First-principles data

Compound & Space group & Method & Refractive index at 589 nm in a direction 22° from the a axis & Refractive index at 589 nm in a direction 28° from the b axis & Refractive index (589 nm, 11° from c) \\
\hline
C26H22N4O6 & P-1 & r²SCAN+rVV10 shifted to the HSE06 gap & 1.66 & 1.91 & 2.09 \\